First-principles data

With r²SCAN, we obtain for Sr₅YZn₆ (Cmmm) a convex hull distance ΔE_hull of 73 meV per atom, a cohesive energy of 2.01 eV atom⁻¹, a total DOS at the Fermi energy of 0.65 per eV per atom, a bare Sommerfeld coefficient of 18.2 mJ/(mol K²) and a theoretical density of 4.56 g/cm³.
With r²SCAN, we obtain for ordered Hf₀.₅Zr₀.₅PS (Imm2) a convex hull distance ΔE_hull of 0.0 meV per atom, a cohesive energy of 5.57 eV atom⁻¹, a total DOS at the Fermi energy of 0.16 per eV per atom, a bare Sommerfeld coefficient of 1.11 mJ/(mol K²), a theoretical density of 6.12 g/cm³ and a formation energy with SOC of -1.448 eV atom⁻¹.